Computed values

At the r²SCAN+rVV10 level, Fm-3m TaN(100) on Pnma GdGaO3(001) (remark: this method failed a lab check: work of separation) shows an interface separation energy of 2.35 J/m2.

According to r²SCAN+rVV10, Au(001) on AlF3(01−12) (rhombohedral trifluoride structure) (remark: this method failed a lab check: a work of adhesion's change between two substrates) has a work of interfacial separation per unit area of 0.34 J/m2, a min(W_sep, 2γ_metal) of 0.34 J/m2 and a contact angle θ of 139 deg.

According to r²SCAN+rVV10, a film of KrF2(112) on CsCl(100) has an interface separation energy of 0.322 J/m2, a shortest distance across the interface of 2.99 Å and an interface dipole Δ of -0.347 eV.

According to r²SCAN+rVV10, Fe(110) in contact with BeO(10−10) (wurtzite structure) (remark: this method failed a lab check: a work of adhesion's change between two substrates) has a work of interfacial separation per unit area of 1.21 J/m2, a min(W_sep, 2γ_metal) of 1.21 J/m2 and a contact angle θ of 125 deg. Measurements on Fe on BeO find a work of adhesion of 0.97 J/m² (liquid metal, in He, sessile drop contact angle).

According to r²SCAN+rVV10, a film of TiS3(001) on ThCu2P2(0001) has an interface separation energy of 0.66 J/m2, a shortest distance across the interface of 2.41 Å and an interface dipole Δ of 0.33 eV.

According to r²SCAN+rVV10, a film of Pd3Te2(010) on Sb2S3(101) (remark: this method failed a lab check: work of separation) has an interface separation energy of 0.72 J/m2.

According to r²SCAN+rVV10, Rh(001) in contact with Ca-terminated CaSnO3(010) (orthorhombic perovskite structure) (remark: this method failed a lab check: a work of adhesion's change between two substrates) has a work of interfacial separation per unit area of 1.29 J/m2, a min(W_sep, 2γ_metal) of 1.29 J/m2 and a contact angle θ of 126 deg.

According to r²SCAN+rVV10, Ru(0001) in contact with BaO-terminated BaSnO3(001) (cubic perovskite structure) (remark: this method failed a lab check: a work of adhesion's change between two substrates) has a work of interfacial separation per unit area of 0.82 J/m2, a min(W_sep, 2γ_metal) of 0.82 J/m2 and a contact angle θ of 138 deg.

At the r²SCAN+rVV10 level, Ti(0001) on Sc2O3(110) (bixbyite structure) (remark: this method failed a lab check: a work of adhesion's change between two substrates) shows a work of interfacial separation per unit area of 2.07 J/m2, a min(W_sep, 2γ_metal) of 2.07 J/m2 and a contact angle θ of 97.9 deg.

At the r²SCAN+rVV10 level, Fm-3m Cs2TeBr6(111) on P-3m1 Mg3Sb2(0001) shows an interface separation energy of 0.548 J/m2 and a shortest distance across the interface of 2.47 Å.

According to r²SCAN+rVV10, Fd-3m MgAl2O4(110) on R3m BaTiO3(11-20) has an interface separation energy of 2.71 J/m2, a shortest distance across the interface of 1.84 Å and an interface dipole Δ of 0.502 eV.

At the r²SCAN+rVV10 level, a film of tetragonal YSi2(001) on HoRh(110) shows an interface separation energy of 2.97 J/m2, a shortest distance across the interface of 2.28 Å and a work function difference (film minus the substrate) of 0.742 eV.

At the r²SCAN+rVV10 level, a film of cubic CdS(110) on RbDyO2(0001) shows an interface separation energy of 0.268 J/m2, a shortest distance across the interface of 3.50 Å and an interface dipole Δ of 2.73 eV.

According to r²SCAN+rVV10, a film of CsCuO(110) on MoSe2(0001) has an interface separation energy of 0.279 J/m2, a shortest distance across the interface of 3.67 Å and an interface dipole Δ of -2.28 eV.

According to r²SCAN+rVV10, a film of ScAs(100) on PdCoO2(01-12) has an interface separation energy of 1.30 J/m2, a shortest distance across the interface of 2.15 Å and a work function difference (film minus the substrate) of -0.669 eV.

At the r²SCAN+rVV10 level, a film of Ag(100) on triclinic HfZrO4(110) [baddeleyite (110)], coincidence cell 2 (remark: this method failed a lab check: work of separation) shows an interface separation energy of 0.951 J/m2.

According to r²SCAN+rVV10, a film of CsAu(110) on AgCuS(010) has an interface separation energy of 0.850 J/m2, a shortest distance across the interface of 2.55 Å and an interface dipole Δ of -3.21 eV.

According to r²SCAN+rVV10, a film of AgI(100) on Ca2Si(100) has an interface separation energy of 1.33 J/m2, a shortest distance across the interface of 2.51 Å and an interface dipole Δ of 3.27 eV.

At the r²SCAN+rVV10 level, a film of rhombohedral LaAlO3(10-14) on La2Si2O7(011) shows an interface separation energy of 1.08 J/m2, a shortest distance across the interface of 2.28 Å and an interface dipole Δ of 1.99 eV.

According to r²SCAN+rVV10, a film of Ta(110) on PtGe2(010) has an interface separation energy of 3.53 J/m2, a shortest distance across the interface of 2.57 Å and a work function difference (film minus the substrate) of 0.34 eV.

At the r²SCAN+rVV10 level, a film of SrBi2Ta2O9(100) on ZnGa2Se4(100) shows an interface separation energy of 0.79 J/m2, a shortest distance across the interface of 1.92 Å and an interface dipole Δ of -0.59 eV.

According to r²SCAN+rVV10, a film of Ti5Al2C3(0001) on BaCu2Se2(100) (remark: this method failed a lab check: work of separation) has an interface separation energy of 3.12 J/m2.

According to r²SCAN+rVV10, a film of Yb(110) on Ti6Ge5(010) has an interface separation energy of 2.06 J/m2, a shortest distance across the interface of 2.85 Å and a work function difference (film minus the substrate) of -1.18 eV.

At the r²SCAN+rVV10 level, a film of GaAs(110) on CdCN2(11-20) shows an interface separation energy of 0.997 J/m2, a shortest distance across the interface of 2.00 Å and an interface dipole Δ of 1.14 eV.

At the r²SCAN+rVV10 level, a film of MgF2(110) on SnSb2Te4(0001) shows an interface separation energy of 0.22 J/m2, a shortest distance across the interface of 2.98 Å and an interface dipole Δ of -0.06 eV.

At the r²SCAN+rVV10 level, Fm-3m Au(111) on Fm-3m Cu(111) shows an interface separation energy of 2.87 J/m2, a shortest distance across the interface of 2.49 Å and a work function difference (film minus the substrate) of 0.344 eV.

At the r²SCAN+rVV10 level, a film of La2BiO2(101) on InF3(01-12) (remark: this method failed a lab check: work of separation) shows an interface separation energy of 2.39 J/m2.

At the r²SCAN+rVV10 level, Pm-3m CuAu3(110) on P4/mmm MnIr(110) shows an interface separation energy of 3.68 J/m2, a shortest distance across the interface of 2.54 Å and a work function difference (film minus the substrate) of -0.11 eV.

At the r²SCAN+rVV10 level, a film of LiPb(10-11) on Ta3I7(001) (remark: this method failed a lab check: work of separation) shows an interface separation energy of 0.512 J/m2.

At the r²SCAN+rVV10 level, I4/mcm Ta5Si3(101) on Fm-3m Rb2Se(111) (remark: this method failed a lab check: work of separation) shows an interface separation energy of 0.956 J/m2.

At the r²SCAN+rVV10 level, the VS2Cl2 bilayer (remark: this method failed a lab check: work of separation) shows a separation work of 0.224 J/m2.

At the r²SCAN+rVV10 level, a film of LiCl(100) on hexagonal BN(0001) shows an interface separation energy of 0.262 J/m2, a shortest distance across the interface of 3.43 Å and an interface dipole Δ of 0.0893 eV.